Computed values

* β-silver telluride (P2₁/c): r2SCAN+rVV10 cell volume 278.8 Å³, number of formula units Z 4
* tetragonal Sn₄Ni₂PtPd (P4mm): PET-OMat-S (machine-learned potential) unit cell volume 147.5 Å³, number of formula units Z 1
* Pb2GeSn (R-3m): rev-vdW-DF2 conventional cell volume (hexagonal axes) 885.1 Å³, number of formula units Z 6
* rhombohedral NbTaLi₂O₆ (R3): MACE-MPA-0+D3(BJ) (machine-learned potential) cell volume (hexagonal axes, 30 atoms) 337.1 Å³, volume per atom 11.24 Å³
* PtCu (Pm-3m): SCAN cell volume V (Z = 1) 25.97 Å³
* orthorhombic ZnCoZr (Cmcm): OFR2 unit-cell volume 179.1 Å³, number of formula units Z 4
* Ca2PtGaN (P4/mmm): r2SCAN+SOC unit cell volume (Z = 1) 96.03 Å³
* orthorhombic OsYGe (Pnma): r2SCAN meta-GGA conventional cell volume (12 atoms) 224.4 Å³
* monoclinic Ag₂Y₂TeS₃ (Cm): DFT (PBEsol) unit cell volume (16 atoms) 361.3 Å³
* In7P4Sb3 (R3m): DFT (PBEsol) volume of the unit cell (hexagonal axes, 42 atoms) 1225 Å³
* hexagonal Sn₂NiAu (P6̄m2): MACE-MPA-0 (machine-learned potential) volume of the conventional unit cell 164.3 Å³, number of formula units Z 2
* NaLiZnSi (F-43m): r2SCAN meta-GGA cell volume 253.1 Å³, number of formula units Z 4